First-principles data

crystal  symmetry  functional  result
Ta2WCN2  Pm  DFT-PBE  cell volume 68.70 Å³; number of atoms in the cell 6
3R-MoSSe  R3m  PBE+rVV10L  unit-cell volume (hexagonal axes, Z = 3) 174.4 Å³; volume per atom 19.38 Å³